When Ga₃La₂Mg₆ (P6̄2m, No. 189) is calculated with DFT (r2SCAN), the DOS at the Fermi level is 0.53 per eV per atom.